DFT results

Li₃Nb₄O₁₂ (P1)
functional: r2SCAN and HSE06
frequency of the strongest IR mode: 552 cm⁻¹
intensity of the strongest IR band: 4812 km/mol
sum of IR intensities: 31615 km/mol
wavenumber of the highest-lying longitudinal polar phonon: 918 cm⁻¹

KPt₂Se₃ (R3̄m)
functional: r2SCAN+rVV10 and r2SCAN
frequency of the strongest IR mode: 228 cm⁻¹
intensity of the strongest IR band: 115 km/mol
sum of IR intensities: 293 km/mol
wavenumber of the highest-lying longitudinal polar phonon: 232 cm⁻¹

Ge₂P₂S₆ (Pc)
functional: r2SCAN+rVV10 and r2SCAN
frequency of the strongest IR mode: 567 cm⁻¹
intensity of the strongest IR band: 612 km/mol
sum of IR intensities: 3718 km/mol
wavenumber of the highest-lying longitudinal polar phonon: 618 cm⁻¹

GaSe2 (P-1)
functional: r2SCAN+rVV10 and r2SCAN
frequency of the strongest IR mode: 190 cm⁻¹
intensity of the strongest IR band: 179 km/mol
sum of IR intensities: 433 km/mol
wavenumber of the highest-lying longitudinal polar phonon: 309 cm⁻¹